Calculated properties

r2SCAN gives orthorhombic Ga1 Si1 Y1 (Imma, No. 74) a NN Si–Si separation of 2.35 Å, a Ga–Si nearest-neighbor distance of 2.37 Å and an Y–Si nearest-neighbor distance of 3.06 Å. r2SCAN+rVV10 gives hexagonal Pt2 Sb1 Te2 (P6₃/mmc, No. 194) a Pt–Te nearest-neighbor distance of 2.69 Å and a Pt–Sb nearest-neighbor distance of 2.76 Å. r2SCAN+rVV10 predicts that tetragonal Au1 Br2 K3 (I4/mmm, No. 139) has a K–Br nearest-neighbor distance of 3.27 Å and a K–Au nearest-neighbor distance of 3.28 Å. r2SCAN predicts that orthorhombic La1 Ni2 Sn1 (Pnma, No. 62) has a NN Ni–Ni separation of 2.46 Å, a Ni–Sn nearest-neighbor distance of 2.55 Å and a La–Ni nearest-neighbor distance of 2.90 Å.